DFT results

Formula & Space group & Case & Theory & Adhesion energy per unit area on MgO(001) at the r²SCAN+rVV10 level [J/m^2] & Wetting ratio with the (001) surface of MgO calculated using r2SCAN with rVV10 nonlocal correlation \\
\hline
Sc$_{5}$HfN$_{6}$ & C2/m, #12 & partner: MgO(001), face: (1 1 1) & r²SCAN+rVV10 & 0.79 & 0.16 \\